First-principles data

Task: estimate the derived from HSE06, and from the study of doping limits (r²SCAN+rVV10, against HSE06's band edges) result for Cu4Al20TeS31 [P1].
Answer: separation of the n-type and p-type Fermi-level pinning energies 0.96 eV

Task: estimate the derived from HSE06, and from the study of doping limits (r²SCAN, against HSE06's band edges) result for monoclinic ordered Sc2Se2.5S0.5 [C2/m].
Answer: separation of the n-type and p-type Fermi-level pinning energies 1.05 eV